Crystal, Symmetry, System, Theory, Result
MnAlBr6, "C2/m, no. 12", -, r2SCAN+U+rVV10, magnetic moment 0.00 μB/atom
Fr3MoF6, Fm-3m, -, r2SCAN+U, electron effective mass 0.40 m_e
Co2HfIn, "Fm-3m, no. 225", -, DFT (r2SCAN), reflectance (450 nm) 48 %; reflectance (550 nm) 44 %; reflectance (633 nm) 45 %; reflectance (650 nm) 45 %
ZnGaON, "R3m, no. 160", "temperature: 300, grain: 20", DFT (r2SCAN), lattice thermal conductivity in its best direction at 300 K by the Boltzmann equation in r2SCAN 60.78 W/(m K); mean lattice thermal conductivity with one isotope of each element at 300 K by the Boltzmann equation in r2SCAN 63.86 W/(m K); share of the heat-carrying phonons' scattering that is by four-phonon collisions at 300 K by the Boltzmann equation in r2SCAN 6.4 %; free path beyond which half of the heat is carried at 300 K by the Boltzmann equation in r2SCAN 196.2 nm; lattice thermal conductivity along a at 300 K by the Boltzmann equation in r2SCAN 60.78 W/(m K); lattice thermal conductivity along b at 300 K by the Boltzmann equation in r2SCAN 60.78 W/(m K)
tantalum oxide nitride, "C2/m, no. 12", hydrogen interstitial, "the study of a defect (r2SCAN, against HSE06's band edges)", "defect's formation energy in mid-gap, under the growth that favours it 0.25 eV"
vanadium(III) iodide, "C2/c, no. 15", -, r2SCAN+U+rVV10, nearest neighbours (V–I) 2.73 Å
Fr2HgF4, "I4/mmm, no. 139", -, r2SCAN+SOC, valence spin splitting 0.00 meV; valence spin splitting coefficient α 0.00 eV Å; conduction spin splitting 0.00 meV; conduction spin splitting coefficient α 0.00 eV Å
NdPt5, "P6/mmm, no. 191", -, DFT (r2SCAN), bulk modulus 201 GPa